Simulation summary

Task: estimate the r²SCAN result for a neutral oxygen-site vacancy in high-pressure delta-vanadia (8f site at (0.11, 0.44, 0.98), O-rich conditions).
Answer: formation energy before relaxation 3.76 eV

Q: What does r²SCAN give for a neutral barium-site vacancy in BaPdGe$_{3}$ (I4mm) (Ba-rich)?
A: The formation energy before relaxation is 4.02 eV and the Δμ$_{tot}$ is 0.0 Bohr magnetons.

Task: estimate the r²SCAN result for a neutral sulfur-site vacancy in tetragonal platinum monosulfide (S-rich).
Answer: formation energy before relaxation 4.10 eV and Δμ$_{tot}$ 0.0 Bohr magnetons

Task: estimate the r²SCAN+rVV10 result for a neutral phosphorus-site vacancy in La$_{6}$Ge$_{2}$PS$_{3}$ (C2/m) (P-rich).
Answer: formation energy before relaxation 4.40 eV

Q: What does r²SCAN give for a neutral magnesium-site vacancy in ordered Mg$_{0.5}$Zn$_{0.5}$Ag (Fm$\bar{3}$m) (Mg-rich)?
A: The formation energy before relaxation is 1.42 eV and the Δμ$_{tot}$ is 0.0 Bohr magnetons.

Q: What does r²SCAN give for a neutral Ni vacancy in Ni2Cu8Au (C2/m) (Ni-rich)?
A: The formation energy before relaxation is 1.15 eV and the Δμ$_{tot}$ is 0.0 Bohr magnetons.

Task: estimate the r²SCAN result for a neutral copper-site vacancy in CuGa$_{2}$O(SeO$_{3}$)$_{3}$ (Pmna) (Cu-rich).
Answer: formation energy before relaxation 3.79 eV

Task: estimate the r²SCAN result for a neutral arsenic-site vacancy in CuAsSe (Pbcn) (8d (0.02, 0.35, 0.85), As-rich chemical potentials) (remark: ends as Cu on As's site beside a vacancy of Cu).
Answer: formation energy before relaxation 1.46 eV